Compound	Symmetry	Functional	Result
orthorhombic La2Au3Si	Fmmm, orthorhombic	DFT (r2SCAN)	La 5d PDOS per atom integrated over occupied states 2.1; occupied La 5d band center relative to the Fermi level -2.73 eV; La 4f PDOS per atom integrated over occupied states 0.2; occupied La 4f band center relative to the Fermi level -2.11 eV; Au 5d PDOS per atom integrated over occupied states 9.6; occupied Au 5d band center relative to the Fermi level -4.96 eV
orthorhombic YZnInTe3	Cmcm, orthorhombic	r²SCAN+rVV10	Y 4d PDOS per atom integrated over occupied states 1.9; Zn 3d PDOS per atom integrated over occupied states 10; Zn 3d-band center vs. VBM (occupied states) -7.45 eV; In 5s PDOS per atom integrated over occupied states 1.9; In 5s-band center vs. VBM (occupied states) -3.52 eV; In 5p PDOS per atom integrated over occupied states 1.1
monoclinic Co4CuGa11	P2/m, monoclinic	DFT (r2SCAN)	Ga 4p PDOS per atom integrated over occupied states 2.1; occupied Ga 4p band center relative to the Fermi level -4.30 eV
triclinic C8H6BrN3O	P-1, triclinic	r²SCAN+rVV10	C 2p PDOS per atom integrated over occupied states 2.7; C 2p-band center vs. VBM (occupied states) -4.82 eV; H 1s PDOS per atom integrated over occupied states 0.7; H 1s-band center vs. VBM (occupied states) -5.48 eV; O 2p PDOS per atom integrated over occupied states 4.6; O 2p-band center vs. VBM (occupied states) -3.24 eV
rhombohedral CaHf4S8	R-3m, rhombohedral	DFT (r2SCAN)	Hf 5d PDOS per atom integrated over occupied states 2.8; S 3p PDOS per atom integrated over occupied states 4.7; occupied S 3p band center relative to the Fermi level -4.34 eV
rhombohedral K3CeU3Se8	R-3m, rhombohedral	r²SCAN+rVV10	U 5f PDOS per atom integrated over occupied states 3.0; occupied U 5f band center relative to the Fermi level -0.71 eV; Se 4p PDOS per atom integrated over occupied states 4.6; occupied Se 4p band center relative to the Fermi level -3.12 eV
rhombohedral NdZnPO	R-3m, rhombohedral	DFT (r2SCAN)	Nd 5d PDOS per atom integrated over occupied states 1.5; Nd 5d-band center vs. VBM (occupied states) -4.25 eV; Zn 3d PDOS per atom integrated over occupied states 10; Zn 3d-band center vs. VBM (occupied states) -7.26 eV; P 3p PDOS per atom integrated over occupied states 4.5; P 3p-band center vs. VBM (occupied states) -2.76 eV
Rh7Ga3	C2/m	DFT (r2SCAN)	Rh 4d PDOS per atom integrated over occupied states 8.3; occupied Rh 4d band center relative to the Fermi level -2.60 eV; Ga 4s PDOS per atom integrated over occupied states 1.1; occupied Ga 4s band center relative to the Fermi level -7.37 eV; Ga 4p PDOS per atom integrated over occupied states 2.1; occupied Ga 4p band center relative to the Fermi level -3.91 eV
tetragonal YPd2O4	I4_1/a, tetragonal	DFT (r2SCAN)	Y 4d PDOS per atom integrated over occupied states 1.1; occupied Y 4d band center relative to the Fermi level -3.67 eV; Pd 4d PDOS per atom integrated over occupied states 8.4; occupied Pd 4d band center relative to the Fermi level -2.82 eV; O 2p PDOS per atom integrated over occupied states 4.9; occupied O 2p band center relative to the Fermi level -3.32 eV
hexagonal BaPtO3 (barium platinate)	P6_3mc, hexagonal	DFT (r2SCAN)	Ba 5p PDOS per atom integrated over occupied states 5.9; Ba 5p-band center vs. VBM (occupied states) -11.86 eV; Pt 5d PDOS per atom integrated over occupied states 7.7; Pt 5d-band center vs. VBM (occupied states) -3.93 eV; O 2p PDOS per atom integrated over occupied states 5.0; O 2p-band center vs. VBM (occupied states) -3.38 eV
triclinic C14H18N2O5	P-1, triclinic	r²SCAN+rVV10	C 2p PDOS per atom integrated over occupied states 2.7; C 2p-band center vs. VBM (occupied states) -5.14 eV; H 1s PDOS per atom integrated over occupied states 0.6; H 1s-band center vs. VBM (occupied states) -5.95 eV; O 2p PDOS per atom integrated over occupied states 4.7; O 2p-band center vs. VBM (occupied states) -4.29 eV
cubic langbeinite Rb2Cd2(SO4)3	-	DFT (r2SCAN)	Rb 4p PDOS per atom integrated over occupied states 6.0; Rb 4p-band center vs. VBM (occupied states) -8.33 eV; Cd 4d PDOS per atom integrated over occupied states 10; Cd 4d-band center vs. VBM (occupied states) -5.79 eV; S 3p PDOS per atom integrated over occupied states 1.2; S 3p-band center vs. VBM (occupied states) -5.85 eV